Simulation summary

r²SCAN+SOC gives Ag8In3Sn (R3m) a unit cell volume (hexagonal axes, Z = 3) of 723.2 Å³.